First-principles data

Calculations on the Mn2La2O3Se2 (103) surface (I4/mmm) (half a layer of MnO termination above Se) with r²SCAN yield a sphere-integrated magnetisation of the outermost manganese atoms of 3.92 Bohr magnetons. Calculations on the (001) surface of AgCu2O2(SO4)2 (C2/m) (ending in half a plane of AgO2 over S) with r²SCAN yield a sphere-integrated magnetisation of the outermost oxygen atoms of 0.00 Bohr magnetons. With r²SCAN, we obtain for the Fe4TaHf (100) surface (F-43m) (half a layer of Hf termination above 2 Fe) a sphere-integrated magnetisation of the outermost hafnium atoms of 0.43 Bohr magnetons, a sphere-integrated magnetisation of the outermost iron atoms of 2.83 Bohr magnetons and a sphere-integrated magnetisation of the outermost tantalum atoms of 0.66 Bohr magnetons. Calculations on the C4H20MnN4O18V6 (010) surface (P-1) (O termination above H and OH2) with r²SCAN+U+rVV10 yield a sphere-integrated magnetisation of the outermost manganese atoms of 4.13 Bohr magnetons.